{"formula": "TiAu2Zn6", "sg": "C2/m", "xc": "r²SCAN", "Au–Zn nearest-neighbor distance [Å]": 2.53, "Zn–Zn nearest-neighbor distance [Å]": 2.55, "Ti–Zn nearest-neighbor distance [Å]": 2.82}
{"formula": "kappa-Co₃AlC", "xc": "r²SCAN", "Co–C nearest-neighbor distance [Å]": 1.86, "Co–Al nearest-neighbor distance [Å]": 2.63}
{"formula": "In1 Sc6 Si2", "sg": "Immm, no. 71", "xc": "r²SCAN", "Si–Si nearest-neighbor distance [Å]": 2.39, "Sc–Si nearest-neighbor distance [Å]": 2.66, "Sc–In nearest-neighbor distance [Å]": 3.00}
{"formula": "Bi1 Pt1 Se1", "sg": "P3m1, no. 156", "xc": "r²SCAN", "Pt–Se nearest-neighbor distance [Å]": 2.59, "Bi–Pt nearest-neighbor distance [Å]": 2.74}
{"formula": "Au2 Ga1 Te3", "sg": "Cc, no. 9", "xc": "r2SCAN+rVV10", "Ga–Te nearest-neighbor distance [Å]": 2.62, "Au–Te nearest-neighbor distance [Å]": 2.67}
{"formula": "Cs2K3NaBr6", "sg": "C2/m", "xc": "r2SCAN+rVV10", "Na–Br nearest-neighbor distance [Å]": 3.08, "K–Br nearest-neighbor distance [Å]": 3.20, "Cs–Br nearest-neighbor distance [Å]": 3.50}
{"formula": "Al8 Mo1 Zr3", "sg": "R3m, no. 160", "xc": "r²SCAN", "Al–Al nearest-neighbor distance [Å]": 2.60, "Zr–Al nearest-neighbor distance [Å]": 3.00, "Mo–Al nearest-neighbor distance [Å]": 3.04}
{"formula": "Ba2 F12 Sr1 Zn3", "sg": "R-3m, no. 166", "xc": "r²SCAN", "Zn–F nearest-neighbor distance [Å]": 2.01, "Ba–F nearest-neighbor distance [Å]": 2.50, "Sr–F nearest-neighbor distance [Å]": 2.58}
{"formula": "C3 Ge3 Sc4 V2", "sg": "C2/c, no. 15", "xc": "r²SCAN", "V–C nearest-neighbor distance [Å]": 2.01, "Sc–C nearest-neighbor distance [Å]": 2.27, "Ge–Ge nearest-neighbor distance [Å]": 2.60}
{"formula": "Cr2 O7 Zn1", "sg": "P2₁, no. 4", "xc": "r²SCAN", "Cr–O nearest-neighbor distance [Å]": 1.56, "Zn–O nearest-neighbor distance [Å]": 1.92}
{"formula": "ordered Sr₀.₈Ca₀.₂Se", "sg": "I4/mmm, no. 139", "xc": "r2SCAN+rVV10", "Ca–Se nearest-neighbor distance [Å]": 3.00, "Sr–Se nearest-neighbor distance [Å]": 3.04}
{"formula": "Pd1 Sn1 Sr1", "sg": "C2/m, no. 12", "xc": "r²SCAN", "Pd–Sn nearest-neighbor distance [Å]": 2.66, "Sr–Pd nearest-neighbor distance [Å]": 2.96}
{"formula": "C₃H₁₄Cl₅N", "sg": "Cc, no. 9", "xc": "r2SCAN+rVV10", "H–N nearest-neighbor distance [Å]": 1.03, "C–H nearest-neighbor distance [Å]": 1.09, "H–Cl nearest-neighbor distance [Å]": 1.31}
{"formula": "NH4YbP2O7", "sg": "P21/c", "xc": "r²SCAN", "N–H nearest-neighbor distance [Å]": 1.02, "P–O nearest-neighbor distance [Å]": 1.50, "Yb–O nearest-neighbor distance [Å]": 2.17}
{"formula": "Cu1 Ni2 Ru1", "sg": "P4/mmm, no. 123", "xc": "r²SCAN", "Ni–Cu nearest-neighbor distance [Å]": 2.50, "Ni–Ru nearest-neighbor distance [Å]": 2.55}
{"formula": "Nb2 Ni1 Rh1", "sg": "I4/mmm, no. 139", "xc": "r²SCAN", "Nb–Ni nearest-neighbor distance [Å]": 2.75, "Nb–Rh nearest-neighbor distance [Å]": 2.75}
{"formula": "Ca1 Pt2 Si1", "sg": "Pnma, no. 62", "xc": "r²SCAN", "Pt–Si nearest-neighbor distance [Å]": 2.46, "Ca–Pt nearest-neighbor distance [Å]": 2.93}
{"formula": "Na2 Pa2 Se6 Zr1", "sg": "C2/m, no. 12", "xc": "r2SCAN+rVV10", "Zr–Se nearest-neighbor distance [Å]": 2.77, "Pa–Se nearest-neighbor distance [Å]": 2.85, "Na–Se nearest-neighbor distance [Å]": 2.93}
{"formula": "Mo2 Rh3 V1", "sg": "Cmmm, no. 65", "xc": "r²SCAN", "Mo–Rh nearest-neighbor distance [Å]": 2.68, "V–Rh nearest-neighbor distance [Å]": 2.68, "Mo–Mo nearest-neighbor distance [Å]": 2.72}
{"formula": "Mg2 Te6 Tl3 U1", "sg": "C2/m, no. 12", "xc": "r2SCAN+rVV10", "Mg–Te nearest-neighbor distance [Å]": 2.99, "U–Te nearest-neighbor distance [Å]": 3.00, "Tl–Te nearest-neighbor distance [Å]": 3.39}
{"formula": "Fe5 Ta1", "sg": "F-43m, no. 216", "xc": "r²SCAN", "Fe–Fe nearest-neighbor distance [Å]": 2.38, "Ta–Fe nearest-neighbor distance [Å]": 2.80}
{"formula": "Pd7 Sb2 Sn1 Te2", "sg": "I4/mmm, no. 139", "xc": "r²SCAN", "Pd–Sb nearest-neighbor distance [Å]": 2.60, "Pd–Te nearest-neighbor distance [Å]": 2.69, "Pd–Sn nearest-neighbor distance [Å]": 2.82}
{"formula": "Ag1 Fe1 Sc2", "sg": "P4/mmm, no. 123", "xc": "r²SCAN", "Sc–Fe nearest-neighbor distance [Å]": 2.76, "Sc–Ag nearest-neighbor distance [Å]": 2.98}
{"formula": "Pb2 Pt3 Tl1 Yb3", "sg": "Amm2, no. 38", "xc": "r²SCAN", "Pt–Pb nearest-neighbor distance [Å]": 2.83, "Pt–Tl nearest-neighbor distance [Å]": 2.86, "Yb–Pt nearest-neighbor distance [Å]": 3.06}